DFT results

- η-Ta2N3, dilute Te impurity: r2SCAN meta-GGA (remark: it replaces Ta; Another defect let the crystal relax to a form that is 3 meV per atom lower, so the crystal may be unstable, though in a metal so small a gain may come from the sampling of k-points; with a chemical potential of -1.7 eV for the replaced atom) heat of solution with respect to the pure elemental solute 5.84 eV
- TaW7 [Im-3m], dilute Sn impurity: r2SCAN meta-GGA (remark: it replaces W; with a chemical potential of 0.0 eV for the replaced atom) heat of solution with respect to the pure elemental solute 1.82 eV
- B1 hafnium(III) nitride, dilute Co impurity: r2SCAN meta-GGA (remark: it replaces Hf; with a chemical potential of -1.16 eV for the replaced atom) heat of solution with respect to the pure elemental solute 1.69 eV
- B2 iron rhodium, dilute Zr impurity: r2SCAN meta-GGA (remark: it replaces Fe; with a chemical potential of -0.46 eV for the replaced atom) heat of solution with respect to the pure elemental solute -1.14 eV
- Nb2CS MAX phase, dilute Ti at the Nb position: r2SCAN meta-GGA (remark: with a chemical potential of -0.28 eV for the replaced atom) heat of solution with respect to the pure elemental solute -1.45 eV
- Mn3B4 [Immm], dilute Au impurity: r2SCAN meta-GGA (remark: it replaces Mn; with a chemical potential of -0.86 eV for the replaced atom) heat of solution with respect to the pure elemental solute 2.85 eV
- SrMnBi2 [I4/mmm], dilute Sn impurity: r2SCAN+rVV10 (remark: it replaces Bi; with a chemical potential of -0.29 eV for the replaced atom) heat of solution with respect to the pure elemental solute 0.14 eV
- titanium aluminium carbide 312 MAX phase, dilute N at the C position: r2SCAN meta-GGA (remark: with a chemical potential of -1.88 eV for the replaced atom) heat of solution with respect to the pure elemental solute -4.07 eV